DFT results

| compound | symmetry | system | theory | result |
|---|---|---|---|---|
| YbCuSb | No. 36 | antimony-site tin, 1 in every 8 substituted | DFT (r2SCAN) | density of states within about 0.4 eV of the Fermi level 0.143 states/eV per atom |
| BaEr2Si3O10 | P21/m | - | DFT (r2SCAN) | static dielectric constant 9.7 |
| IrPdP | P4/nmm | - | DFT (r2SCAN) | states at the Fermi level 0.16 per eV per atom |
| Y₃RuNi₂ | No. 123 | - | MACE-MPA-0 (machine-learned potential) | bulk modulus 87 GPa |